{"formula": "CoSi₃P₃", "sg": "P2₁", "xc": "r2SCAN meta-GGA", "mean atomic volume [Å3/atom]": 15}
{"formula": "Li₂TeBr₆", "sg": "R-3", "xc": "DFT-LDA", "hole effective mass (harmonic mean over directions) [m_0]": 1.115, "modulus of rigidity (Hill average) [GPa]": 15.00, "Young's modulus E in the Hill approximation [GPa]": 38.22, "stiffness matrix element C11 [GPa]": 54.24, "stiffness matrix element C12 [GPa]": 16.34, "stiffness matrix element C13 [GPa]": 17.96}
{"formula": "K2NiAs2", "sg": "Cmcm", "case": "holes", "xc": "HSE06+SOC", "max. power factor/τ (T = 300 K) [×10¹⁰ W/(m K² s)]": 17, "max. power factor/τ (T = 600 K) [×10¹⁰ W/(m K² s)]": 20, "max. power factor/τ (T = 900 K) [×10¹⁰ W/(m K² s)]": 22}
{"formula": "CuClF", "sg": "Pmmn", "xc": "r2SCAN+U+rVV10", "mean Bader basin volume V_Bader of Cu [Å^3]": 10.2, "mean Bader basin volume V_Bader of Cl [Å^3]": 29.2, "mean Bader basin volume V_Bader of F [Å^3]": 12.6}
{"formula": "Mn₃CoGa₄", "sg": "P4/mmm", "case": "(110) in-plane biaxial strain of +2%", "xc": "DFT (PBEsol)", "remark": "doubtful", "E_strained − E_unstrained [meV per atom]": 6.679}
{"formula": "Zn₂AlO₂N", "sg": "Cmc2₁", "case": "magnesium at the aluminum position", "xc": "r2SCAN with HSE06 band edges", "remark": "further charges may be stable", "(0/-1) defect level above the top of the valence band [eV]": 1.44, "(0/-1) defect level below the bottom of the conduction band [eV]": 1.87}
{"formula": "La₂AuAl₃", "sg": "Fmmm", "xc": "r2SCAN meta-GGA", "electron occupation of the 5d subshell per lanthanum atom": 2.1, "centre of gravity of the occupied La 5d states with respect to the Fermi energy [eV]": -1.95, "electron occupation of the 4f subshell per lanthanum atom": 0.1, "centre of gravity of the occupied La 4f states with respect to the Fermi energy [eV]": -1.51, "electron occupation of the 5d subshell per gold atom": 9.5, "centre of gravity of the occupied Au 5d states with respect to the Fermi energy [eV]": -4.93}
{"formula": "Au₂TiAl", "sg": "Fm-3m", "xc": "r2SCAN meta-GGA", "absorptive part of the interband relative permittivity at 3 eV": 14, "absorptive part of the interband relative permittivity at 5 eV": 8.6}
{"formula": "BaPd₂S₄", "sg": "P2₁/m", "case": "interstitial hydrogen", "xc": "r2SCAN with HSE06 band edges", "remark": "further charges may be stable", "emission FWHM at 300 K for hole capture in charge state -1 [eV]": 0.30}
{"formula": "LiYMgCl₆", "sg": "P-31c", "xc": "r2SCAN meta-GGA", "d_NN(Mg–Cl) [Å]": 2.51, "d_NN(Y–Cl) [Å]": 2.64, "d_NN(Li–Cl) [Å]": 2.68}
{"formula": "PrPt₄B", "sg": "P6/mmm", "xc": "r2SCAN meta-GGA", "CIELAB lightness": 82, "a* coordinate in CIELAB color space": -1, "b* value": 4, "CIELAB chroma C*": 4}
{"formula": "Mg₂Rh₅SnB₂", "sg": "P4/mbm", "xc": "r2SCAN meta-GGA", "CIELAB lightness": 76, "a* coordinate in CIELAB color space": -1, "b* value": 5, "CIELAB chroma C*": 6}